Calculated properties

Y3CuAg (Cmcm); r2SCAN; principal EFG component Vzz at the Cu site: -0.35 ×10²¹ V/m²; EFG asymmetry parameter η at the Cu site: 0.16; magnitude of e²qQ/h at the Cu site: 1.86 MHz; highest-frequency Cu NQR line: 0.933 MHz; principal EFG component Vzz at the Ag site: -0.37 ×10²¹ V/m²; EFG asymmetry parameter η at the Ag site: 0.15
AlBa2Ir3O12 (R-3m); r2SCAN; principal EFG component Vzz at the Ba site: -3.39 ×10²¹ V/m²; EFG asymmetry parameter η at the Ba site: 0.44; magnitude of e²qQ/h at the Ba site: 19.3 MHz; highest-frequency Ba NQR line: 9.97 MHz; principal EFG component Vzz at the Al site: -0.08 ×10²¹ V/m²